* Ba<sub>3</sub>Mg<sub>2</sub>Au<sub>4</sub> (C2/m): DFT-r2SCAN intensity reflection coefficient at 450 nm 47 %, intensity reflection coefficient at 550 nm 67 %, intensity reflection coefficient at 633 nm 64 %, intensity reflection coefficient at 650 nm 64 %
* Na2Cr2HfS6 (C2/m): r²SCAN shifted to the HSE06 gap theoretical optical absorption onset relative to E<sub>g</sub> 0.12 eV, direct-transition absorption onset at α = 10 × 10⁴ cm⁻¹ 2.84 eV, direct absorption coefficient at 589 nm 0.00 per μm, η<sub>max</sub> of an ideal 0.5 μm thick solar cell (direct transitions only) 8.4 %
* half-Heusler HoAuPb(110) slab, HoAuPb termination above HoAuPb: DFT-r2SCAN vertical relaxation of surface holmium (negative towards the centre of the slab) -0.16 angstrom, vertical relaxation of surface gold (negative towards the centre of the slab) -0.03 angstrom, vertical relaxation of surface lead (negative towards the centre of the slab) 0.36 angstrom
* ZrNi<sub>2</sub>Ag<sub>3</sub> (P6/mmm): PET-OMat-S (machine-learned potential) K<sub>0</sub> 121 GPa
* InSbTe<sub>2</sub> (R3m): r²SCAN+rVV10 per-atom electron population of the occupied In(5s) states 1.8, indium 5s band centre (filled states only, Fermi level at zero) -4.16 eV, per-atom electron population of the occupied In(5p) states 1.3, per-atom electron population of the occupied Sb(5s) states 1.9, antimony 5s band centre (filled states only, Fermi level at zero) -9.27 eV, per-atom electron population of the occupied Sb(5p) states 2.7
* Cs<sub>3</sub>Ag<sub>2</sub>NpBr<sub>9</sub> (P-3m1): r²SCAN+rVV10 energy separation to the next valence band of the same spin 0.00 eV
* RbCrTeO6 (P312): r²SCAN shifted to the HSE06 gap RI at 589 nm (polarization ⊥ c) 2.16, c-axis refractive index at 589 nm 1.96
* CsAuICl (Cm): WC theoretical direct gap E<sub>g</sub>,dir 3.584 eV